Simulation summary

KCuHfS3 (space group Cmcm, #63), Ti on the Hf site (Ti_Hf), substitution level 1/6 by PBEsol+DMFT → long-time d-shell moment in the paramagnet (maximum over sites) 0.039 μB, instantaneous d-shell moment (maximum over sites) 1.409 μB
CaP3 (space group P-1, #2) by HSE06+SOC → intrinsic S at room temperature -146 μV/K, intrinsic S at 600 K -90 μV/K, intrinsic S at 900 K -68 μV/K